Calculated properties

## ZnHf2O5 (Cmcm)
GGA-PBEsol results
conventional cell volume (Z = 4): 422.1 Å³

## Ba2MgWSe6 (Fm-3m)
PET-MAD-S 1.6 (machine-learned potential) results
conventional cell volume (Z = 4): 1061 Å³

## SnPb2Se2Te (Immm)
GGA-PBEsol results
unit cell volume (12 atoms): 350.7 Å³
volume per atom: 29.23 Å³

## Li2SnPbSe3 (Cm)
PET-OMAD-S (machine-learned potential) results
conventional cell volume: 338.5 Å³
number of formula units Z: 2

## Li2Ga2S3Se (R3m)
r2SCAN+D3(BJ) results
unit cell volume (hexagonal axes): 483.2 Å³
number of formula units Z: 3

## H2Pb2SOI2 (Cm)
r2SCAN+rVV10 results
unit-cell volume (16 atoms): 393.4 Å³

## TaTi3C2N2 (I4/mmm)
GGA-PBEsol results
cell volume (16 atoms): 158.3 Å³

## CrO (P42/mmc)
HSE results
remark: not the ground state; doubtful
conventional cell volume: 49.17 Å³
number of atoms in the cell: 4
volume per atom: 12.29 Å³

## Cu3Si (Pm-3m)
mBEEF results
volume of the unit cell (4 atoms): 46.08 Å³
volume per atom: 11.52 Å³

## Si7C6Ge (R3m)
rev-vdW-DF2 results
unit-cell volume (hexagonal axes): 508.4 Å³
number of formula units Z: 3

## Ni3Pb (Pm-3m)
r²SCAN results
cell volume V (Z = 1): 53.48 Å³
volume per atom: 13.37 Å³

## monoclinic Cu2SiS3 (Cc)
r²SCAN results
unit-cell volume (Z = 4): 417.7 Å³
volume per atom: 17.41 Å³

## Sb2TeSeBr2 (Pm)
MACE-MPA-0+D3(BJ) (machine-learned potential) results
cell volume: 194.2 Å³
number of formula units Z: 1
volume per atom: 32.37 Å³

## Mo9P (Pmm2)
GGA-PBE results
cell volume: 311.2 Å³
number of atoms in the cell: 20
volume per atom: 15.56 Å³

## Y3CuAl3Ge2 (P-62m)
r²SCAN results
cell volume: 176.5 Å³
number of formula units Z: 1

## NaCl-type GaN
GGA-PBEsol results
cell volume V: 75.29 Å³
number of formula units Z: 4